CaSr2SSe2 (C2/c); revTPSS (remark: doubtful: it includes the strain energy of another functional's geometry); energy of formation: -2.2 eV per atom
aluminum nitride, Va_Al-mediated In_Al diffusion, q=-3; r2SCAN (remark: this method missed its lab check); migration barrier (within the (0 0 1) plane): 2.42 eV
PtNi2Ge (P4/mmm); r2SCAN; unscreened plasma energy of free electrons: 2.57 eV; least unscreened plasma energy over polarisations: 2.41 eV; lowest plasmon: 17.53 eV; plasmonic quality −ε1/ε2 at 633 nm: 0.24; sunlight absorbed by an opaque piece: 37 %; daylight through a 10 nm film: 13 %
Sr4Se3S (R-3m), 300 K; r2SCAN+rVV10; frequency below which heat is carried in 100 nm grains (50%): 79 cm-1; frequency below which heat is carried in 100 nm grains (90%): 124 cm-1
Ir8BaP4 (I4/m); r2SCAN; volume: 16 Å³ per atom
Nb4InTe8 (Imm2); HSE06; sizes of the largest moments within atomic spheres (Nb): 0.43 μB
PbSi4C4Sn (Cm); PET-MAD-S 1.6 (machine-learned potential); shear modulus (Hill average): 87.22 GPa; Young's modulus (Hill average): 215.6 GPa; Poisson's ratio (Hill average): 0.236; longitudinal speed of sound in a polycrystal: 6.583 km/s; transverse speed of sound in a polycrystal: 3.869 km/s; elastic Debye temperature: 531.5 K
SnCu2Ca2 (C2/c); r2SCAN; interband ε2 (3 eV): 7.1; interband ε2 (5 eV): 6.0
Sr2Bi2S5 (C2/m); r2SCAN; static permittivity: 52
Sc2VO4(AsO4) (I-4m2), (101) surface, ending in Sc over 2 O, O and OAs, from the bulk band edges; HSE06; surface ionization energy: 7.8 eV
PaScLi2S4 (P2/m); r2SCAN; energy of formation: -1.8 eV per atom
TiTlSe2 (P63/mmc); PBEsol; volume: 23 Å³ per atom
BiAu6CuBa2 (C2/m); r2SCAN; mean Bader basin volume (Ba): 27.7 Å³; mean Bader basin volume (Cu): 14.9 Å³; mean Bader basin volume (Au): 26.3 Å³; mean Bader basin volume (Bi): 31.1 Å³
Ra2ScO3F (I4mm); r2SCAN; field gradient Vzz (Sc): 3.84 ×10²¹ V/m²; field gradient's asymmetry (Sc): 0.00; quadrupole coupling size (Sc): 20.5 MHz; highest NQR line (Sc): 4.38 MHz; field gradient Vzz (F): 0.47 ×10²¹ V/m²; field gradient's asymmetry (F): 0.00
Au4Cu5Ni (P4/mmm); r2SCAN; states at the Fermi level: 0.31 per eV per atom
C4H8N10O2 (P-1); HSE06; calculated least direct gap: 3.11 eV; calculated band gap with spin-orbit coupling: 3.11 eV
Ir6WTi (P4/mmm); r2SCAN; permittivity at 633 nm (ε1): 18; permittivity at 633 nm (ε2): 50
P63/mmc InGaO3(0001)/I4/mmm Bi2O2Se(112) stack; r2SCAN+rVV10; work of separation: 0.99 J/m²; shortest distance across: 1.88 Å; interface dipole: 0.78 eV
Pd9Sc2Te (P4/mmm); r2SCAN; permittivity at 633 nm (ε1): 10; permittivity at 633 nm (ε2): 27
Be2TeS (I-42d); r2SCAN (remark: signs depend on the cell's orientation); piezoelectric stress coefficient (e14): 0.27 C/m²; piezoelectric stress coefficient (e36): 0.26 C/m²
Fe5MnTa2B2 (P4/mbm); r2SCAN; bulk modulus: 200 GPa
RuCs4O4 (C2/m); HSE06; calculated band gap: 2.0 eV
MnGeN2 (P63/mmc), on the lattice of CoGeN2; PBEsol+DMFT; largest lasting moment of a d shell in the paramagnet: 2.711 μB; largest instantaneous moment of a d shell: 3.007 μB
CuKTe (P63/mmc); the study of doping limits (r2SCAN, against HSE06's band edges); n-type doping limit below the conduction-band bottom: 1.16 eV; p-type doping limit above the valence-band top: -1.23 eV
Ba2SeO5 (I4mm); r2SCAN+rVV10; elongation of the equilibrium shape: 1; flatness of the equilibrium shape: 1.09
WCoB (P21/m); r2SCAN; mean Bader basin volume (W): 12.5 Å³; mean Bader basin volume (Co): 9.6 Å³; mean Bader basin volume (B): 8.3 Å³
Tl2In (I4/mmm); PBEsol; lowest optical phonon at the zone centre (negative if imaginary): 31.90 cm⁻¹
PbFeO4B (Pnma); r2SCAN+U and HSE06; static permittivity: 14
Fm-3m SrO(100)/Immm Rb2PtS2(001) stack; r2SCAN+rVV10; work of separation: 0.416 J/m²; shortest distance across: 2.71 Å; interface dipole: 1.10 eV
Fr2KCeF6 (Fm-3m); r2SCAN+U; site moments (Ce): 0.93 μB
BaFCl (P4/nmm); r2SCAN; lowest optical phonon at the zone centre (negative if imaginary): 81.85 cm⁻¹
TiHfAs (P4/nmm); r2SCAN; nearest neighbours (Ti–Ti): 2.63 Å; nearest neighbours (Ti–As): 2.66 Å; nearest neighbours (Hf–As): 2.76 Å